First-principles data

crystal & symmetry & theory & total magnetic moment [μB per formula unit] \\
\hline
ZnMn3O4 & P-43m & r²SCAN+U & 0.00 \\